{"compound": "monoclinic SrLaFeRuO6", "space_group": "Pc", "method": "r2SCAN+U and HSE06", "static dielectric constant": 27.1}